Computed values

formula  symmetry  functional  formation energy [eV/atom]  observed
MnRh4AuGa2  P4/mmm  DFT (r2SCAN)  -0.4  -
Mg3Cd  P63/mmc  revPBE+D3  -0.1  formation enthalpy -22.6 kJ/mol for Mg3Cd (DO19)